DFT results

monoclinic Zn2V2O7(110) on a hexagonal MoSe2(0001) substrate was studied in r2SCAN+rVV10 with HSE06 band edges, where its Ev(Zn2V2O7) - Ev(MoSe2) equals -2.98 eV and its Ec(Zn2V2O7) - Ec(MoSe2) equals -0.926 eV.

Within r2SCAN+rVV10 with HSE06 band edges, orthorhombic Sb2S3(100) on a tetragonal AlInP2(100) [zincblende (110)] substrate, coincidence cell 4 is found to have an Ev(Sb2S3) - Ev(AlInP2) of -0.294 eV and an Ec(Sb2S3) - Ec(AlInP2) of -0.696 eV.

Within r2SCAN+rVV10 with HSE06 band edges, rhombohedral YOF(0001) on a rhombohedral NaLuS2(0001) substrate is found to have an Ev(YOF) - Ev(NaLuS2) of -2.55 eV and an Ec(YOF) - Ec(NaLuS2) of 0.857 eV.

tetragonal TeO2(100) on a columbite MgNb2O6(110) substrate was studied in r2SCAN+rVV10 with HSE06 band edges, where its Ev(TeO2) - Ev(MgNb2O6) equals 1.23 eV and its Ec(TeO2) - Ec(MgNb2O6) equals 0.17 eV.

monoclinic MgV2O6(001) on a cubic AlAs(110) substrate was studied in r2SCAN+rVV10 with HSE06 band edges, where its Ev(MgV2O6) - Ev(AlAs) equals -2.86 eV and its Ec(MgV2O6) - Ec(AlAs) equals -0.857 eV.

cubic InSb(100) on a monoclinic Y2SiO5(10-1) substrate was studied in r2SCAN+rVV10 with HSE06 band edges, where its Ev(InSb) - Ev(Y2SiO5) equals 4.10 eV and its Ec(InSb) - Ec(Y2SiO5) equals -2.37 eV.

Within r2SCAN+rVV10 with HSE06 band edges, orthorhombic MgB4(001) on a monoclinic As2S3(010) substrate is found to have an Ev(MgB4) - Ev(As2S3) of 1.69 eV and an Ec(MgB4) - Ec(As2S3) of -0.338 eV.

tetragonal AlGaAs2(100) [zincblende (110)] on a cubic SiGe(110) substrate was studied in r2SCAN+rVV10 with HSE06 band edges (remark: not checked against measurements), where its Ev(AlGaAs2) - Ev(SiGe) equals -0.66 eV and its Ec(AlGaAs2) - Ec(SiGe) equals 0.08 eV.

tetragonal AgAlSe2(110) on a tetragonal CdGeAs2(110) substrate was studied in HSE06 (remark: not checked against measurements), where its Ev(AgAlSe2) - Ev(CdGeAs2) equals -1.04 eV and its Ec(AgAlSe2) - Ec(CdGeAs2) equals 0.81 eV.

cubic RbMnF3(100) on a cubic Si(100) substrate was studied in r2SCAN+rVV10 with HSE06 band edges, where its Ev(RbMnF3) - Ev(Si) equals -2.82 eV and its Ec(RbMnF3) - Ec(Si) equals 1.55 eV.

cubic ZnS(110) on a rhombohedral LaAlO3(10-14) substrate was studied in r2SCAN+rVV10 with HSE06 band edges, where its Ev(ZnS) - Ev(LaAlO3) equals 1.94 eV and its Ec(ZnS) - Ec(LaAlO3) equals 0.10 eV.

rhombohedral RbSmS2(10-11) on a cubic NaCl(100) substrate was studied in r2SCAN+rVV10 with HSE06 band edges (remark: 4f levels left out), where its Ev(RbSmS2) - Ev(NaCl) equals 2.36 eV and its Ec(RbSmS2) - Ec(NaCl) equals -1.24 eV.

Within r2SCAN+rVV10 with HSE06 band edges, tetragonal MgF2(100) on a rhombohedral AlF3(01-12) substrate is found to have an Ev(MgF2) - Ev(AlF3) of -0.256 eV and an Ec(MgF2) - Ec(AlF3) of -1.37 eV.

Within r2SCAN+rVV10 with HSE06 band edges, rosiaite-type PbSb2O6(10-11) on a rhombohedral MgB9N(10-11) substrate is found to have an Ev(PbSb2O6) - Ev(MgB9N) of -1.52 eV and an Ec(PbSb2O6) - Ec(MgB9N) of -0.657 eV.

Within r2SCAN+rVV10 with HSE06 band edges, tetragonal AgIn5Se8(001) on a monoclinic Sb2AsS2(20-1) substrate is found to have an Ev(AgIn5Se8) - Ev(Sb2AsS2) of -0.85 eV and an Ec(AgIn5Se8) - Ec(Sb2AsS2) of -0.27 eV.

Within r2SCAN+rVV10 with HSE06 band edges, monoclinic HfSe3(001) on a tetragonal CaHCl(001) substrate is found to have an Ev(HfSe3) - Ev(CaHCl) of 1.51 eV and an Ec(HfSe3) - Ec(CaHCl) of -2.59 eV.

orthorhombic LaAsTe(001) on a rhombohedral YOF(0001) substrate was studied in r2SCAN+rVV10 with HSE06 band edges, where its Ev(LaAsTe) - Ev(YOF) equals 4.37 eV and its Ec(LaAsTe) - Ec(YOF) equals -1.84 eV.

Within r2SCAN+rVV10 with HSE06 band edges, SnSe(100) [Pnma] on a rhombohedral RbDyO2(10-14) substrate (remark: 4f levels left out) is found to have an Ev(SnSe) - Ev(RbDyO2) of 1.71 eV and an Ec(SnSe) - Ec(RbDyO2) of -2.34 eV.

tetragonal Ba2CaWO6(101) on a cuprite Cu2O(111) substrate was studied in r2SCAN+rVV10 with HSE06 band edges, where its Ev(Ba2CaWO6) - Ev(Cu2O) equals -1.11 eV and its Ec(Ba2CaWO6) - Ec(Cu2O) equals 1.18 eV.

monoclinic Cu2GeS3(010) on a rock-salt MgO(100) substrate was studied in r2SCAN+rVV10 with HSE06 band edges, where its Ev(Cu2GeS3) - Ev(MgO) equals 2.07 eV and its Ec(Cu2GeS3) - Ec(MgO) equals -3.39 eV.

trigonal MgBr2(0001) on a rhombohedral NaYS2(10-14) substrate, coincidence cell 4 was studied in r2SCAN+rVV10 with HSE06 band edges, where its Ev(MgBr2) - Ev(NaYS2) equals -2.37 eV and its Ec(MgBr2) - Ec(NaYS2) equals -0.0905 eV.

Within r2SCAN+rVV10 with HSE06 band edges, monoclinic ZnWO4(010) on a 4H-CdBr2(0001) [4H polytype] substrate is found to have an Ev(ZnWO4) - Ev(CdBr2) of -0.42 eV and an Ec(ZnWO4) - Ec(CdBr2) of 0.04 eV.

R-3m RbHoS2(0001) on F-43m GaAs(111)B was studied in r2SCAN+rVV10 with HSE06 band edges (remark: 4f levels left out), where its Ev(RbHoS2) - Ev(GaAs) equals -2.07 eV and its Ec(RbHoS2) - Ec(GaAs) equals -0.226 eV.

Within r2SCAN+rVV10 with HSE06 band edges, P-1 Mg2V2O7(001) on C2/m Zn2V2O7(110) is found to have an Ev(Mg2V2O7) - Ev(Zn2V2O7) of -0.121 eV and an Ec(Mg2V2O7) - Ec(Zn2V2O7) of 0.650 eV.

cubic AlP(111)B on a hexagonal ZnS(0001)A substrate, coincidence cell 2 was studied in r2SCAN+rVV10 with HSE06 band edges, where its Ev(AlP) - Ev(ZnS) equals 0.234 eV and its Ec(AlP) - Ec(ZnS) equals -0.942 eV.

Cmcm Al2TiO5(010) on Cmcm MgTi2O5(001) was studied in r2SCAN+rVV10 with HSE06 band edges, where its Ev(Al2TiO5) - Ev(MgTi2O5) equals -0.41 eV and its Ec(Al2TiO5) - Ec(MgTi2O5) equals -0.14 eV.

Within r2SCAN+rVV10 with HSE06 band edges, P63/mmc WS2(0001) on P63/mmc AgCoO2(0001) is found to have an Ev(WS2) - Ev(AgCoO2) of 0.17 eV and an Ec(WS2) - Ec(AgCoO2) of -1.12 eV.

cubic AlAs(110) on a tetragonal InGaP2(100) [zincblende (110)] substrate, coincidence cell 3 was studied in HSE06 (remark: this method missed its lab check), where its Ev(AlAs) - Ev(InGaP2) equals -0.16 eV and its Ec(AlAs) - Ec(InGaP2) equals 0.02 eV.

cubic BeS(110) on a tetragonal CuInSe2(110) substrate was studied in r2SCAN+rVV10 with HSE06 band edges, where its Ev(BeS) - Ev(CuInSe2) equals -1.51 eV and its Ec(BeS) - Ec(CuInSe2) equals 1.82 eV.

R3m BaTiO3(11-20) on Pm-3m SrZrO3(110) was studied in r2SCAN+rVV10 with HSE06 band edges, where its Ev(BaTiO3) - Ev(SrZrO3) equals -0.04 eV and its Ec(BaTiO3) - Ec(SrZrO3) equals -1.22 eV.

Within r2SCAN+rVV10 with HSE06 band edges, orthorhombic Ag2GeS3(010) on a hexagonal MoSe2(0001) substrate is found to have an Ev(Ag2GeS3) - Ev(MoSe2) of -0.698 eV and an Ec(Ag2GeS3) - Ec(MoSe2) of -0.479 eV.

Within r2SCAN+rVV10 with HSE06 band edges, F-43m BeSe(110) on Pnma MoO3(100) is found to have an Ev(BeSe) - Ev(MoO3) of 2.69 eV and an Ec(BeSe) - Ec(MoO3) of 2.82 eV.